DFT results

With r2SCAN meta-GGA, we obtain for Ga₂AlB₂P₅ (R3m) (29% unlike-species pairs, R3m ordering) a relative energy taking the R3m atomic ordering with 14% unlike-species pairs as zero of 7.985 meV atom⁻¹.